Simulation summary

## NaBrF2 (R-3m)
HSE06 results
unit-cell volume (hexagonal axes, 12 atoms): 221.9 Å³
volume per atom: 18.49 Å³

## CeNb2C3 (P-3m1)
r2SCAN results
unit-cell volume: 76.98 Å³
number of atoms in the cell: 6

## ScZn5 (F-43m)
LDA results
unit-cell volume: 356.0 Å³
number of atoms in the cell: 24

## CsBiSSe (R3m)
r2SCAN results
unit-cell volume (hexagonal axes, 12 atoms): 389.6 Å³
volume per atom: 32.47 Å³

## Pd3Ni3AgAu2In6 (R3)
HISS results
unit-cell volume (hexagonal axes, Z = 3): 805.9 Å³

## Zr3InB4 (Pmmm)
r2SCAN+SOC results
unit-cell volume: 105.3 Å³
number of formula units Z: 1
volume per atom: 13.17 Å³

## Ti4CrC2N3 (I4mm)
MACE-MPA-0 (machine-learned potential) results
remark: not the ground state
unit-cell volume (Z = 2): 190.7 Å³

## TiCu3Si3 (C2/m)
r2SCAN results
unit-cell volume: 364.0 Å³
number of atoms in the cell: 28